Computed values

crystal & space group & method & conventional cell volume (Z = 4) [Å³] \\
\hline
Bi1 Lu1 Ni1 Pt2 Sn2 Zr2 & #20 & r2SCAN meta-GGA & 777.6 \\